We ran PET-OMat-S (machine-learned potential) on Ge2Si3 (space group C2/m) and found that its volume of the unit cell is 432.0 Å³ and its number of formula units Z is 4.
When VNbRh6 (space group P4/mmm) is calculated with optB86b-vdW, the volume of the unit cell is 112.2 Å³ and the number of atoms in the cell is 8.
When Al2TaNbO8 (space group Immm) is calculated with DFT-PBEsol, the volume of the unit cell is 247.9 Å³, the number of formula units Z is 2 and the volume per atom is 10.33 Å³.
When CuAl4InO8 (space group R3m) is calculated with DFT-PBEsol, the volume of the unit cell (hexagonal axes) is 419.3 Å³ and the number of formula units Z is 3.